DFT results

r2SCAN run on SnTa3S6 (space group P6_3/mcm) finished: DOS at EF = 0.25 per eV per atom